DFT results

formula & symmetry & theory & conventional cell volume (hexagonal axes) [Å³] & number of formula units Z \\
\hline
praseodymium aluminate & R-3c, No. 167 & r2SCAN+rVV10 & 319.5 & 6 \\